Calculated properties

crystal & space group & system & method & remark & result \\
\hline
ZnSe & - & Na migration by the interstitial mechanism, zinc-blende, charge +1 & RPA+ on HSE06's orbitals & this method missed its lab check & E_m (3D) 0.95 eV \\
bixbyite Y2O3 & - & V_Y–Si_Y & DFT-r2SCAN & the host may rearrange around Si_Y–v_Y(+1) & E_bind (Si_Y[+1] + V_Y[0] → (Si_Y-V_Y)[+1], energy released on pairing) 1.38 eV \\
Pb(111) on VC(001) (rock salt structure) & - & - & r2SCAN+rVV10 & - & W_sep 0.98 J m-2; effective work of adhesion min(W_sep, 2γ_metal) 0.93 J m-2; contact angle 0 °; equilibrium interface separation d_eq 2.65 Å \\
La2PtAgZn & P21/m & - & DFT-r2SCAN & - & EFG V_zz (Ag) 10.4 ×10²¹ V/m²; asymmetry parameter of the electric field gradient at Ag 0.01; EFG V_zz (Zn) -4.06 ×10²¹ V/m²; asymmetry parameter of the electric field gradient at Zn 0.39; magnitude of C_Q(Zn) 12.0 MHz; highest pure quadrupole resonance frequency of zinc 3.49 MHz \\
Ga4SbAsBi2 & No. 82 & - & PET-OMat-S (machine-learned potential) & - & transverse acoustic velocity v_T in polycrystalline form 2.004 km/s; Debye temperature from elastic wave velocities 213.0 K \\
InGa4Sb5 & No. 160 & +1.2% (0001) biaxial strain & DFT-PBEsol & - & lowest optical-branch frequency at the BZ center (negative for an imaginary mode) 28.61 cm^-1 \\
Sr2LaSbO6 & P21/c & electrons & r2SCAN + SOC & - & largest ratio of power factor to scattering time at room temperature 9.7 ×10¹⁰ W/(m K² s); largest ratio of power factor to scattering time at 600 K 29 ×10¹⁰ W/(m K² s); largest ratio of power factor to scattering time at 900 K 45 ×10¹⁰ W/(m K² s) \\
Cu2GaAlO4 & No. 51 & - & BLYP+D3 & - & average volume per atom 10.9 Å³/atom \\
Ag3Ga2Al2 & No. 12 & - & DFT-r2SCAN & - & Ag 4d partial density of states at the Fermi level per eV per Ag atom 0.042; Ga 4s partial density of states at the Fermi level per eV per Ga atom 0.052; Ga 4p partial density of states at the Fermi level per eV per Ga atom 0.23; Al 3p partial density of states at the Fermi level per eV per Al atom 0.25 \\
TiNb4MoSn2 & No. 115 & - & DFT-r2SCAN & - & average volume per atom 18.1 Å³/atom \\
Ca2Ag5 & No. 72 & - & r2SCAN with the coupling to phonons & - & γ (r2SCAN, with SOC correction if any) 8.32 mJ/(mol K²) \\
YP5 & No. 11 & V_P, Wyckoff 4f, x = 0.29, y = 0.53, z = 0.4, most favourable chemical potentials for this defect & r2SCAN with HSE06 band edges & - & defect formation energy E^f for a mid-gap Fermi level 1.30 eV \\